Compound	Space group	Case	Functional	Remark	Result
TiSn7O16	Immm	Mn on Sn's site, site 2c at 0.5 0.5 0	r²SCAN with HSE06 band edges	-	number of unpaired electrons per defect of charge 0 3; number of unpaired electrons per defect of charge -1 4
SrSnTeO6	P312	Sb on Te's site	r²SCAN with HSE06 band edges	further charges may be stable	number of unpaired electrons per defect of charge 0 1; number of unpaired electrons per defect of charge -1 0.00
Sr3Al2P4	C2/c	Al-site Si	r²SCAN with HSE06 band edges	further charges may be stable	number of unpaired electrons per defect of charge +1 0.00; number of unpaired electrons per defect of charge 0 1
La2ZnPtO6	P21/c	antisite Pt on the Zn sublattice	r²SCAN with HSE06 band edges	further charges may be stable	number of unpaired electrons per defect of charge +2 0.00; number of unpaired electrons per defect of charge +1 1; number of unpaired electrons per defect of charge 0 2; number of unpaired electrons per defect of charge -1 1
Zn5SeS4	I-4m2	Zn vacancy, site 4e at 0 0 0.2	r²SCAN with HSE06 band edges	further charges may be stable	number of unpaired electrons per defect of charge +2 0.00; number of unpaired electrons per defect of charge 0 0.00; number of unpaired electrons per defect of charge -1 1; number of unpaired electrons per defect of charge -2 0.00
zircon-type ScVO4	I41/amd	Cr on Sc's site	r²SCAN with HSE06 band edges	-	number of unpaired electrons per defect of charge +3 0.00; number of unpaired electrons per defect of charge +2 1; number of unpaired electrons per defect of charge +1 2; number of unpaired electrons per defect of charge 0 3; number of unpaired electrons per defect of charge -1 4
KNaS	Pnma	Na vacancy	r²SCAN with HSE06 band edges	further charges may be stable	number of unpaired electrons per defect of charge 0 1; number of unpaired electrons per defect of charge -1 0.00
Ba2YAlSe5	P-1	Al vacancy	r²SCAN+rVV10 with HSE06 band edges	further charges may be stable	number of unpaired electrons per defect of charge +1 0.00; number of unpaired electrons per defect of charge -1 0.00; number of unpaired electrons per defect of charge -2 1; number of unpaired electrons per defect of charge -3 0.00
MgCdTe2	R3m	Cr on Mg's site	r²SCAN+rVV10 with HSE06 band edges	-	number of unpaired electrons per defect of charge +1 3; number of unpaired electrons per defect of charge 0 4; number of unpaired electrons per defect of charge -1 5
gittinsite (CaZrSi2O7)	-	Si-site Al	r²SCAN with HSE06 band edges	-	number of unpaired electrons per defect of charge 0 1; number of unpaired electrons per defect of charge -1 0.00
alpha-PbO2-type germanium(IV) oxide	-	Ge-site Al	r²SCAN with HSE06 band edges	further charges may be stable	number of unpaired electrons per defect of charge 0 1; number of unpaired electrons per defect of charge -1 0.00
orthorhombic perovskite praseodymium indate	-	native O interstitial	r²SCAN with HSE06 band edges	-	number of unpaired electrons per defect of charge +1 1; number of unpaired electrons per defect of charge 0 0.00; number of unpaired electrons per defect of charge -2 0.00
titanium(IV) oxide(B)	C2/m	O-site N, on the 4i (0.26, 0, 0.15) site	r²SCAN with HSE06 band edges	-	number of unpaired electrons per defect of charge +3 2; number of unpaired electrons per defect of charge +2 1; number of unpaired electrons per defect of charge +1 0.00; number of unpaired electrons per defect of charge -1 0.00
Ga3AlO6	P-1	native Ga interstitial	r²SCAN with HSE06 band edges	-	number of unpaired electrons per defect of charge +3 0.00; number of unpaired electrons per defect of charge +2 1; number of unpaired electrons per defect of charge +1 0.00
Ba4AgAuO6	Cmcm	Ba-site vacancy, Wyckoff position 8e at (0.35, 0, 0)	r²SCAN with HSE06 band edges	further charges may be stable	number of unpaired electrons per defect of charge -1 1; number of unpaired electrons per defect of charge -2 0.00
3R-MoSeS	R3m	N on S's site	r²SCAN+rVV10 with HSE06 band edges	-	number of unpaired electrons per defect of charge 0 1; number of unpaired electrons per defect of charge -1 0.00